At the PBE level, the (111) surface of Th3Ga4 (space group P-4m2) shows a surface formation energy of 1.13 J/m².
At the AM05 level, the (110) surface of CuSn4 (space group Ccce) (5.7 Å film) (remark: doubtful: it includes the strain energy of another functional's geometry) shows a surface formation energy of 0.50 J/m².
According to r2SCAN+rVV10, the (331) surface of Li2RhPb (space group F-43m) has a surface formation energy of 1.04 J/m².
At the LDA level, the (10-10) surface plane of delta-AuSn (18.8 Å film) (remark: doubtful: it includes the strain energy of another functional's geometry) shows a surface formation energy of 0.88 J/m².